formula	symmetry	case	functional	remark	result
C₁₁H₉AuCl₃N	P1̄, #2	-	r2SCAN+rVV10 shifted to the HSE06 gap	-	RI (long-wavelength limit) 1.92; ion-clamped dielectric constant 3.69; optical constant n at 589 nm 2.01; long-wavelength Δn 0.227; birefringence Δn at 589 nm 0.265; energy at which direct absorption first reaches 1 per micrometre 2.62 eV
LaLiSe₂	R3̄m, #166	-	HSE	-	mass density 4.886 g/cm³; ⟨dNN⟩ 2.942 Å; unit cell dimension a 4.286 Å; unit-cell edge length c 19.47 Å; average distance from the Se site to its 6 nearest neighbors 2.960 Å
AlMgNbO₆Sr	F4̄3m, #216	-	HSE	-	atomic volume 11.2 Å³/atom
Tl2NbCl6	I4/mmm	-	r2SCAN+rVV10	-	per-atom electron population of the occupied Tl(6s) states 2.0; mean energy of the filled thallium 6s states measured from the valence band edge -4.97 eV; per-atom electron population of the occupied Tl(6p) states 0.7; per-atom electron population of the occupied Nb(4d) states 3.5; per-atom electron population of the occupied Cl(3p) states 5.4; mean energy of the filled chlorine 3p states measured from the valence band edge -3.99 eV
ScBiOS2	Ima2	-	GGA-PBEsol	-	lowest zone-centre optic mode frequency (negative when imaginary) -63.88 cm^-1; mean high-frequency relative permittivity 11.62; orientationally averaged refractive index in the long-wavelength limit 3.409
RuOF	P41212	-	r²SCAN	-	heat of formation -1.34 eV per atom
B₂Ru₃Sm	P6/mmm, #191	-	r²SCAN	-	C11 379 GPa; C12 182 GPa; C13 145 GPa; C33 398 GPa; C44 114 GPa
thallium(I) periodate (TlIO₄)	I4₁/a, #88	-	r²SCAN	-	incompressibility 27 GPa
2H-SnS2	P-3m1	-	HSE06+BSE	-	binding energy of the lowest zero-momentum exciton 0.323 eV
cubic InSb (100) deposited on rock-salt LiH (100)	-	-	r2SCAN+rVV10 with HSE06 band edges	-	valence-band offset (InSb minus LiH) 2.16 eV; conduction-band offset (InSb minus LiH) -1.71 eV
α-Ga (001)/tetragonal AlGaAs₂ (100) [zincblende (110)]	-	-	r2SCAN+rVV10	this method failed a lab check: work of separation	ideal work of separation (W_sep) 0.860 J m⁻²
Ba₂Cl₂Te	Pnma, #62	-	the RPA on formation and cohesion (on r2SCAN's orbitals)	-	RPA formation energy -2.46 eV per atom; RPA cohesive energy 4.09 eV per atom
AuIn₄IrY₂	Amm2, #38	-	r²SCAN	-	average Bader charge of Y 1.69 e; average Bader charge of Ir -1.74 e; average Bader charge of Au -1.54 e; average Bader charge of In -0.02 e
Mn3Zr3S8	R-3m	-	r²SCAN	-	spontaneous magnetization 0.15 T; spin polarization at EF -12 %
Gd5Lu3O12	I212121	-	r²SCAN	-	spin splitting between the valence band edges 0.09 eV; absolute difference between majority- and minority-spin CBM energies 0.03 eV
O₆SrTcTe	P312, #149	-	r²SCAN	-	VB1–VB2 splitting in the spin channel of the VBM 0.06 eV
In₅PtY	P4/mmm, #123	-	r²SCAN	-	minimum platinum–indium bond distance d_min 2.79 Å; nearest-neighbour spacing d(In–In) 3.03 Å; minimum yttrium–indium bond distance d_min 3.22 Å
Ag₂In₂Se₃Te	C2, #5	N_Te defect, in the growth that favours it most	r2SCAN+rVV10 with HSE06 band edges	-	ΔHf (EF = E_VBM + Eg/2) 3.34 eV
PSr₃	Pnma, #62	-	r2SCAN+rVV10	-	magnetic moment 0.25 μB/atom
As₂BGa₂P	Imm2, #44	-	rSCAN	doubtful: it includes the strain energy of another functional's geometry	heat of formation -0.25 eV per atom
Au7Ni3	C2/m	-	GGA-PBEsol	-	heat of formation 0.07 eV per atom
delafossite copper(I) gallium oxide	R3̄m, #166	-	r2SCAN+U	-	r2SCAN+U BTE 4ph share of heat-carrying phonon scattering at T = 300 K 15.1 %
Ba₂CaO₆U	C2/m, #12	V_U defect	HSE	-	trap level Et − Ev (2-/4-) 2.68 eV; trap depth Ec − Et (2-/4-) 1.44 eV; trap level Et − Ev (4-/6-) 3.00 eV; trap depth Ec − Et (4-/6-) 1.11 eV
Sr4Al3Ge	Pmm2	-	r²SCAN	metallic, and in good metals electrons carry most of the heat	B/G 1.59; longitudinal speed of sound 4.29 km/s; transverse wave speed cT 2.51 km/s; average elastic wave velocity vm 2.78 km/s; Debye temperature 260 K; minimum lattice thermal conductivity 0.51 W/mK
O₃SnZr	R3̄, #148	-	r2SCAN+rVV10	-	highest phonon frequency ω_max 678 cm^-1; highest zone-center longitudinal optical phonon frequency 677 cm^-1; centroid of the phonon DOS 313 cm^-1; Debye temperature from the mean phonon frequency 600 K; maximum phonon gap 9 cm^-1; zero-point energy 58.2 meV atom⁻¹
B₄RhTm	Pbam, #55	-	r²SCAN	-	(ρλ)_max (worst transport axis) 32.7 ×10⁻¹⁶ Ω m²
C₂CaCrO₆	P1̄, #2	-	r2SCAN+U and HSE06	-	centre of the most intense infrared absorption band 1464 cm^-1; IR intensity of the most intense mode 3148 km/mol; total infrared absorption intensity 7984 km/mol; highest polar LO phonon frequency 1618 cm^-1
AgCsMgS₂	Cmme, #67	-1.5% biaxial strain in the (010) plane	HISS+SOC	-	lowest zone-centre optic mode frequency (negative when imaginary) 28.92 cm^-1
Ba4Be4Si19	I-43m	(110) surface	r²SCAN	may be polar	surface formation energy 1.13 J m⁻²
trigonal PtSe₂ (0001)/trigonal La₂O₂S (011̄1)	-	-	r2SCAN+rVV10	-	minimum interfacial distance 2.94 Å; interface dipole (ID) 0.56 eV
C₈H₈B₂F₄	P2₁/c, #14	-	r2SCAN+rVV10	-	E_hull 71 meV atom⁻¹; cohesive energy 5.17 eV per atom; mass density 1.64 g/cm³
InO₆PuRh	P3̄1c, #163	-	r2SCAN+U	-	E_hull 151 meV atom⁻¹; mass density 8.29 g/cm³